tetragonal HgZnGeSe4 [I-4]; r2SCAN+rVV10; volume 25 Å³/atom